formula  symmetry  functional  magnetic moment [μB per formula unit]
lithium gallium silicide LiGaSi  F-43m  HSEsol  0.00